Simulation summary

[r²SCAN+U] MoI3 (space group P63/mcm): theoretical least direct gap = 2.28 eV
[r²SCAN+U] Li2Co2(PO4)(P2O7) (space group P1): theoretical least direct gap = 1.26 eV